Simulation summary

Formula  Symmetry  Case  experimental value  Method  Calculated bandgap [eV]
NbTiC2  Pmm2, no. 25  -  -  HSE06 hybrid DFT  0.0
Bi2CuTi6  P-62m, no. 189  -  -  r2SCAN meta-GGA  0.0
FeBe4Ge  F-43m, no. 216  using the Be4FeSi cell parameters  -  AM05  0.0
Sr6ScAlB6O18  R-3, no. 148  -  -  HSE06 hybrid DFT  6.9
Al4Ga2PNAs4  Cm, no. 8  +3% shear deformation between [001] and [010]  -  DSH  1.1
C7H3F2P  P21/m, no. 11  -  -  HSE06+D3(BJ)  3.4
ReSrRa2O6  R-3, no. 148  -  -  HSE06 hybrid DFT  1.2
Cu2CaSrP2 (11-20) surface  P-3m1, no. 164  film thickness 8.0 Å  -  HSE06 hybrid DFT  1.3
TiCrMn  Amm2  -  -  r2SCAN meta-GGA  0.0
C6N2Se2S2Cl2  P21/c, no. 14  -  -  HSE06 hybrid DFT  1.1
C7H7N3O6  P-1  -  -  HSE06 hybrid DFT  3.4
ThSe2Cl2  C2/m, no. 12  under biaxial strain of +1.5% in the (001) plane  -  DD-r²SCANH  2.7
MoLaBa2O6  P21/c, no. 14  -  -  HSE06 hybrid DFT  1.2
neptunyl fluoride  R-3m, no. 166  -  -  r²SCAN+rVV10  0.9
YLuH2O2S2  Pm  -  -  HSE06 hybrid DFT  3.8
X2-scandium oxyorthosilicate  -  -  -  DD-r²SCANH  7.8
Zr3Sr2O8 (110) surface  C2/m, no. 12  film thickness 5.6 Å  -  HISS  5.6
Pb2CaBr5Cl  Cm, no. 8  -  -  DD-r²SCANH  5.3
In2PoSe2  I41md, no. 109  -  -  r²SCAN+rVV10  1.4
monoclinic bismuth(III) oxide  -  at the r2SCAN geometry  band gap 2.8 eV (approximate)  B3LYP  3.8
Sn2Ge2S2TeSe  Pm, no. 6  -  -  HSE06 hybrid DFT  1.2
CuLiRbBr4  P-1, no. 2  -  -  HSE06 hybrid DFT  2.1